Calculated properties

| Crystal | Space group | Method | Vibrational free energy (50 K) [meV/atom] | Vibrational free energy (100 K) [meV/atom] | Vibrational free energy (200 K) [meV/atom] | Vibrational free energy (298 K) [meV/atom] | Vibrational free energy (600 K) [meV/atom] | Vibrational free energy (1000 K) [meV/atom] |
|---|---|---|---|---|---|---|---|---|
| BaCaSc2F10 | I4/mmm | DFT (r2SCAN) | 51 | 49 | 38 | 18 | -81 | -271 |
| ordered Ge0.5Si0.5As0.5P0.5 | P3m1 | r²SCAN+rVV10 | 46 | 43 | 29 | 6 | -105 | -310 |
| MnFeB3 | Cmcm | DFT (r2SCAN) | 86 | 85 | 80 | 69 | 2 | -139 |
| Cr4GeTe8 | F-43m | r²SCAN+rVV10 | 25 | 19 | -5 | -41 | -193 | -455 |
| Ba2MgSi2O7 | P-421m | DFT (r2SCAN) | 77 | 75 | 65 | 49 | -37 | -203 |
| Tm6Zn23 | Fm-3m | DFT (r2SCAN) | 24 | 19 | -4 | -38 | -187 | -445 |
| Pd3Te2 (palladium telluride) | Cmcm | DFT (r2SCAN) | 18 | 11 | -19 | -60 | -230 | -516 |
| MgMnP4O12 | C2/c | r²SCAN+U | 97 | 96 | 89 | 76 | 6 | -138 |